DFT results

We ran HSE06 on Te 3d5/2 in BaAgTeF [P4/nmm] and found that its binding energy from the valence band top is 569.00 eV.